First-principles data

Task: estimate the GFN1-xTB (tight binding) result for the indium gallium aluminum nitride In3Ga2AlN6 (space group P3m1).
Answer: cell volume V (Z = 1) 179.6 Å³

Task: estimate the DFT (PBEsol) result for Zr3P2Te (space group R-3m).
Answer: cell volume V (hexagonal axes, Z = 6) 712.8 Å³

Task: estimate the HSE06 hybrid DFT result for Cs2NaNF6 (space group Fm-3m).
Answer: cell volume V (Z = 4) 640.3 Å³

Task: estimate the r²SCAN+D4 result for NbO2Cl (space group P21/m).
Answer: cell volume V 129.1 Å³, number of atoms in the cell 8 and volume per atom 16.14 Å³